DFT results

| Formula | Theory | Volume of the unit cell (8 atoms) [Å³] |
|---|---|---|
| zincblende gallium antimonide | PET-OMAD-S (machine-learned potential) | 228.1 |